First-principles data

[r2SCAN+rVV10 with HSE06 band edges] NaRbS (space group P4/nmm), S vacancy (remark: further charges may be stable): E_ZPL (electron capture, initial charge +2) = 2.30 eV, lattice relaxation energy for electron capture by the +2 charge state = 0.57 eV, mean phonon energy of the q → q − 1 electron-capture transition with q = +2 = 22 meV, lower bound on the HR factor for electron capture at charge +2 = 25.9, classical ΔE_b for nonradiative electron capture at charge +2 = 1.31 eV, PL peak position for radiative electron capture by the +2 charge state = 1.73 eV
[r2SCAN with HSE06 band edges] tetragonal scheelite bismuth vanadium tetraoxide (space group I41/a), substitutional N impurity at the O site: E_ZPL (electron capture, initial charge 0) = 2.20 eV, lattice relaxation energy for electron capture by the 0 charge state = 0.95 eV, mean phonon energy of the q → q − 1 electron-capture transition with q = 0 = 61 meV, lower bound on the HR factor for electron capture at charge 0 = 15.5, classical ΔE_b for nonradiative electron capture at charge 0 = 0.41 eV, PL peak position for radiative electron capture by the 0 charge state = 1.25 eV
[r2SCAN with HSE06 band edges] Hf3O8Zr (space group P-1), substitutional Nb impurity at the Zr site: no-phonon line energy for hole trapping by the defect in charge state 0 = 3.67 eV, relaxation energy E_rel (hole capture, initial charge 0) = 0.77 eV, average phonon energy for hole capture in charge state 0 = 77 meV, lower bound on the electron–phonon coupling strength (Huang–Rhys S) for hole capture at defect charge 0 = 10.0, luminescence peak if a centre of charge 0 captures a hole radiatively = 2.90 eV
[r2SCAN+rVV10 with HSE06 band edges] C6H5Cu2N5 (space group P21/c), N vacancy, atomic position 4e: 0.36, 0.67, 0.88 (remark: further charges may be stable): no-phonon line energy for hole trapping by the defect in charge state -1 = 2.17 eV, relaxation energy E_rel (hole capture, initial charge -1) = 0.44 eV, average phonon energy for hole capture in charge state -1 = 113 meV, classical hole capture barrier from the configuration coordinate diagram (initial charge -1) = 1.68 eV, luminescence peak if a centre of charge -1 captures a hole radiatively = 1.73 eV, emission FWHM at 300 K for hole capture in charge state -1 = 0.53 eV
[r2SCAN with HSE06 band edges] β-trisilicon tetranitride (space group P63/m), substitutional H impurity at the N site, crystallographic site 2c: x/a = 1/3, y/b = 2/3, z/c = 0.25: E_ZPL (electron capture, initial charge +2) = 3.52 eV, lattice relaxation energy for electron capture by the +2 charge state = 1.15 eV, mean phonon energy of the q → q − 1 electron-capture transition with q = +2 = 72 meV, lower bound on the HR factor for electron capture at charge +2 = 16.0, classical ΔE_b for nonradiative electron capture at charge +2 = 1.22 eV, PL peak position for radiative electron capture by the +2 charge state = 2.37 eV
[HSE06] WO3 (space group P21/c), interstitial Cu (remark: further charges may be stable): no-phonon line energy for hole trapping by the defect in charge state +1 = 2.08 eV, relaxation energy E_rel (hole capture, initial charge +1) = 1.33 eV, luminescence peak if a centre of charge +1 captures a hole radiatively = 0.75 eV, emission FWHM at 300 K for hole capture in charge state +1 = 0.69 eV
[r2SCAN+rVV10 with HSE06 band edges] scandium oxide chloride (space group Pmmn), Sc self-interstitial (remark: further charges may be stable): no-phonon line energy for hole trapping by the defect in charge state +2 = 3.10 eV
[HSE06] ferroelectric LiNbO3 (space group R3c), Ta on Li's site: no-phonon line energy for hole trapping by the defect in charge state +3 = 4.07 eV, relaxation energy E_rel (hole capture, initial charge +3) = 0.64 eV, average phonon energy for hole capture in charge state +3 = 93 meV, lower bound on the electron–phonon coupling strength (Huang–Rhys S) for hole capture at defect charge +3 = 6.9, classical hole capture barrier from the configuration coordinate diagram (initial charge +3) = 4.57 eV, luminescence peak if a centre of charge +3 captures a hole radiatively = 3.43 eV